## LuSn4 (R-3m)
r2SCAN meta-GGA results
cell volume V (hexagonal axes, Z = 3): 476.8 Å³

## Cd5HgS5Se (P3m1)
PET-OMAD-S (machine-learned potential) results
unit cell volume (Z = 1): 304.6 Å³

## fcc Au
PET-OMat-S (machine-learned potential) results
unit-cell volume (4 atoms): 71.76 Å³

## Sn$_6$S$_5$Se (#12)
DFT (PBEsol) results
unit-cell volume (Z = 2): 578.6 Å³

## In$_5$N$_2$P$_3$ (#44)
PET-OMAD-S (machine-learned potential) results
unit cell volume (Z = 2): 416.9 Å³
volume per atom: 20.85 Å³

## Na3La3S3Te2Se (Cm)
r2SCAN meta-GGA results
cell volume: 696.5 Å³
number of atoms in the cell: 24

## Sn$_5$Ge (#68)
r2SCAN meta-GGA results
unit cell volume (48 atoms): 1632 Å³

## BaCuScS$_3$ (#63)
r2SCAN meta-GGA results
unit cell volume: 513.1 Å³
number of formula units Z: 4

## BeSi$_2$ (#63)
r2SCAN meta-GGA results
cell volume V: 197.4 Å³
number of formula units Z: 4

## Cd$_2$Zn$_2$S$_3$Se (#156)
PET-OMAD-S (machine-learned potential) results
unit cell volume: 181.8 Å³
number of formula units Z: 1

## ScPtZn (#62)
r2SCAN meta-GGA results
unit cell volume: 206.5 Å³
number of atoms in the cell: 12
volume per atom: 17.21 Å³

## SiO$_2$ (#72)
vdW-DF-cx results
unit cell volume: 440.3 Å³
number of formula units Z: 12

## NbRh (Pmma)
r2SCAN meta-GGA results
cell volume (Z = 6): 187.9 Å³

## Na$_2$AgInSe$_2$ (#187)
TM results
cell volume: 135.4 Å³
number of atoms in the cell: 6
volume per atom: 22.57 Å³

## AgAuZnGeSe$_4$ (#82)
MS2 results
cell volume (Z = 2): 390.4 Å³

## MgSeO$_4$ (#63)
r²SCAN+rVV10 results
volume of the conventional unit cell: 284.6 Å³
number of formula units Z: 4
volume per atom: 11.86 Å³

## YPd$_2$Al (#194)
r2SCAN meta-GGA results
cell volume: 149.6 Å³
number of atoms in the cell: 8

## NbAl$_2$C$_3$ (#166)
r²SCAN+rVV10 results
conventional cell volume (hexagonal axes): 809.3 Å³
number of atoms in the cell: 72

## LiH (Fm-3m)
r2SCAN meta-GGA results
unit-cell volume (8 atoms): 63.92 Å³
volume per atom: 7.990 Å³

## A-type Y$_2$O$_3$ (#164)
PET-OMat-S (machine-learned potential) results
unit cell volume (Z = 1): 68.74 Å³

## W$_2$Ta$_2$C$_3$ (#12)
r2SCAN meta-GGA results
unit-cell volume: 164.3 Å³
number of atoms in the cell: 14
volume per atom: 11.73 Å³

## ordered Mg$_{0.5}$Zn$_{0.5}$O (#12)
r2SCAN meta-GGA results
volume of the unit cell: 303.7 Å³
number of atoms in the cell: 32
volume per atom: 9.490 Å³

## Sr2ZrTiO6 (P4/mmm)
MACE-MPA-0 (machine-learned potential) results
unit cell volume: 134.9 Å³
number of atoms in the cell: 10

## Na$_2$Mn$_2$GaO$_4$F (#166)
r²SCAN+U results
unit cell volume (hexagonal axes): 347.7 Å³
number of atoms in the cell: 30

## GaAlAsSb (#160)
DFT (PBEsol) results
cell volume V (hexagonal axes): 618.5 Å³
number of formula units Z: 6

## orthorhombic HoNi2GeC (Cmcm)
DFT (PBE) results
cell volume V (20 atoms): 277.2 Å³

## ordered Si$_{0.375}$Ge$_{0.625}$ (#215)
DFT (PBE) results
cell volume (8 atoms): 180.8 Å³

## Ta$_2$WCTe$_2$ (#156)
r²SCAN+rVV10 results
unit cell volume: 115.1 Å³
number of atoms in the cell: 6

## Li4HfO4 (Cmcm)
HSE06 hybrid DFT results
cell volume V (36 atoms): 380.2 Å³

## Zr$_2$TiC$_3$ (#71)
DFT (PBE) results
volume of the unit cell (Z = 2): 145.7 Å³

## Sc$_3$GeS$_2$ (#71)
SevenNet-0 (machine-learned potential) results
cell volume V (Z = 2): 227.5 Å³

## YCu5Ga2 (Immm)
r2SCAN meta-GGA results
volume of the unit cell (16 atoms): 242.1 Å³